Simulation summary

[a learned potential, quasi-harmonic to first order, at constant pressure, on a structure that the potential relaxed and DFT didn't] YBi3Cr4O12 (Pm, no. 6): constant-pressure heat capacity at 300 K from a machine-learning potential = 400 J/(mol K)